DFT results

Crystal, Case, Functional, avg. dopant–NN distance (4 neighbors) [Å], Relative change in mean atomic volume [%]
sodalite-type Al6Ca4O13, "Rh_{Al} center, 1-in-12 replacement", r2SCAN meta-GGA, 1.956, -1.152